{"formula": "Cu4NbCd", "sg": "F-43m, No. 216", "xc": "PBEsol", "unit cell volume (Z = 4) [Å³]": 324.4}
{"formula": "CaFe2Sb2(PO4)6", "sg": "R-3", "xc": "r2SCAN+U", "unit cell volume (hexagonal axes) [Å³]": 1331, "number of formula units Z": 3}
{"formula": "SnGeSi6", "sg": "Pm", "xc": "PBEsol", "unit cell volume [Å³]": 174.9, "number of formula units Z": 1}
{"formula": "half-Heusler yttrium platinum bismuth", "xc": "r2SCAN+D4", "unit cell volume [Å³]": 298.6, "number of atoms in the cell": 12}
{"formula": "MgK2C2O6", "sg": "R-3m, No. 166", "xc": "TPSS", "unit cell volume (hexagonal axes) [Å³]": 414.9, "number of atoms in the cell": 33}
{"formula": "rock-salt stannous telluride", "xc": "revPBE+D3", "unit cell volume (Z = 4) [Å³]": 246.2}
{"formula": "SnAlZn5Ag", "sg": "R3m, No. 160", "xc": "PBE+D3(BJ)", "unit cell volume (hexagonal axes, Z = 3) [Å³]": 416.4}
{"formula": "Ba2SrTi3O9", "sg": "P3m1", "xc": "PBEsol", "unit cell volume [Å³]": 187.8, "number of formula units Z": 1, "volume per atom [Å³]": 12.52}
{"formula": "BiBa3As4", "sg": "Immm, No. 71", "xc": "r2SCAN+rVV10", "unit cell volume [Å³]": 532.8, "number of atoms in the cell": 16, "volume per atom [Å³]": 33.30}
{"formula": "sodium monoxide (Na2O)", "sg": "Pn-3m, No. 224", "xc": "PET-OMat-S (machine-learned potential)", "unit cell volume (6 atoms) [Å³]": 129.2}
{"formula": "La2SiAs", "sg": "Cmcm, No. 63", "xc": "r2SCAN+rVV10", "unit cell volume (Z = 4) [Å³]": 448.8, "volume per atom [Å³]": 28.05}
{"formula": "NiPtZr2Si4", "sg": "Pm, No. 6", "xc": "PBEsol", "unit cell volume (8 atoms) [Å³]": 124.1}